DFT results

1. PdAu₆Zn in I4/mmm: r2SCAN interband ε2 (3 eV) 8.5, interband ε2 (5 eV) 5.2